Q: What does r2SCAN with HSE06 band edges give for an Ir2Si/GaAs(001) Schottky junction (remark: this method failed its lab check)?
A: The n-type barrier height is 0.74 eV and the p-type barrier height is 0.48 eV.

Task: estimate the r2SCAN+rVV10 with HSE06 band edges result for a film of Au(111) on ZnAl2O4(111) (remark: this method failed a lab check: a barrier's change between two metals on one substrate).
Answer: n-type barrier height 3.83 eV and p-type barrier height 2.21 eV

Task: estimate the r2SCAN with HSE06 band edges result for a PtAl2/ZnTe(001) Schottky junction (remark: this method failed its lab check).
Answer: n-type barrier height 1.27 eV and p-type barrier height 0.69 eV

Q: What does r2SCAN with HSE06 band edges give for a ScAl3/CdZnTe2(110) Schottky junction (remark: this method failed its lab check)?
A: The n-type barrier height is 0.44 eV and the p-type barrier height is 1.03 eV.

Task: estimate the r2SCAN with hybrid band edges result for the CaTiO3/4H-SiC insulator-semiconductor interface (remark: a learned potential made the glass; this method failed a lab check: barrier for electrons).
Answer: conduction band offset (insulator minus the semiconductor) -0.141 eV

Task: estimate the hybrid DFT (HSE06) result for interfacial nitrogen impurity on silicon lattice sites, PtSi(001) on Si(001) (0.84 × 10¹⁴ atoms per square centimeter) (remark: another sort of site lies lower; the Fermi level reaches a band edge; this method puts another site lower; an idealized interface; the same calculation in r2SCAN failed its lab check).
Answer: n-type Schottky barrier height 1.13 eV and valence-band Schottky barrier 0.02 eV

Q: What does DFT (r2SCAN) give for Pt_Ni substitutional defect at the interface between NiGe(010) and Ge(001) (1.55 × 10¹⁴ atoms per square centimeter) (remark: the Fermi level reaches a band edge; an idealized interface; this method failed its lab check)?
A: The n-type Schottky barrier height is 0.32 eV and the valence-band Schottky barrier is 0.04 eV.

Task: estimate the r2SCAN+rVV10 with HSE06 band edges result for a film of ZrN(100) on AlGaN2(110) [wurtzite (10-10)], fit 2 (remark: this method failed a lab check: a barrier's change between two metals on one substrate).
Answer: n-type barrier height 1.55 eV and p-type barrier height 2.84 eV